Calculated properties

CdZnS2 (P-4m2) | DFT (r2SCAN) | E_b (hydrogenic donor) 32.4 meV | effective Bohr radius of a hydrogenic donor 24.7 Å | static dielectric constant for point-charge screening 9.0
CdZn3Hg2S5Se (Cm), +3.6% biaxial strain in the (001) plane, other dimensions held | PET-MAD-S 1.6+D3(BJ) (machine-learned potential) | softest optical mode frequency at q = 0 (negative if unstable) 16.82 cm-1
CuBe2GaSe4 (I-4) | DD-RSH-CAM with spin-orbit coupling | computed bandgap energy 2.92 eV
Ta2CN (I4_1/amd), (100) slab, slab: large | DFT (r2SCAN) | r²SCAN adsorption energy of H -0.49 eV
Cu3TaTe2S2 (Cmm2) | r²SCAN shifted to the HSE06 gap | computed absorption onset energy minus bandgap 0.67 eV | E_onset (direct absorption, α = 10/μm) 2.85 eV | α_dir(589 nm) 0.00 per μm | photovoltaic efficiency limit of a 0.5 μm film from direct optical transitions 7.8 %
CsCl-type ErCd | DFT (r2SCAN) | ratio of absorption cross-section to particle volume for a small sphere suspended in water at wavelengths of 400 to 700 nm 19 μm²/μm³ | ratio of absorption cross-section to particle volume for a small sphere suspended in water at wavelengths of 700 to 1350 nm 6.3 μm²/μm³
eta-AuSn4 (Ccce) | optB88-vdW | softest optical mode frequency at q = 0 (negative if unstable) 31.97 cm-1
cubic Sc2O3 (Ia-3), Mn on Sc's site, site 24d at 0.29 0 0.25 | r²SCAN with HSE06 band edges | ε(-/2-) − E_v 5.69 eV | E_c − ε(-/2-) 0.01 eV
Pr2Co15Al2 (R-3m) | DFT (r2SCAN) | mean atomic volume 13.3 A^3/atom
GaGe2SbSe5 (P3m1), same cell size and shape as ScGe2SbSe5 | r²SCAN+rVV10 (remark: without LO-TO splitting) | highest Γ-point phonon frequency 244 cm-1
ZrTi2C2 (R-3m) | DFT (r2SCAN) | dip position in the reflection spectrum 440 nm | reflectivity at the dip wavelength 41 %
CsPbCrCl6 (P312) | r²SCAN + spin-orbit coupling | E_MAE 0.019 meV per magnetic atom